DFT results

| crystal | symmetry | theory | result |
|---|---|---|---|
| HfTiO4 | P1, triclinic | r²SCAN | vibrational free energy (50 K) 70 meV/atom; vibrational free energy (100 K) 68 meV/atom; vibrational free energy (200 K) 60 meV/atom; vibrational free energy (298 K) 45 meV/atom; vibrational free energy (600 K) -37 meV/atom; vibrational free energy (1000 K) -200 meV/atom |
| LiLaTe2 | Pmmn | r²SCAN+rVV10 | electron mass (along a) 0.38 m_e; electron mass (along b) 0.45 m_e; electron mass (along c) 0.78 m_e |
| MnC6H2O4N2·2H2O | P-1, triclinic | r²SCAN+rVV10 shifted to the HSE06 gap | computed onset above band gap 0.09 eV; onset of direct absorption at 10 per μm 5.17 eV; direct absorption at 589 nm 0.00 per μm; efficiency of an ideal solar cell 0.5 μm thick by direct absorption 10.0 % |
| HoVO3 | Pnma, orthorhombic | r²SCAN+U and HSE06 | strongest infrared line 381 cm-1; strongest infrared line's intensity 656 km/mol; total infrared intensity 4875 km/mol; highest polar longitudinal frequency 740 cm-1 |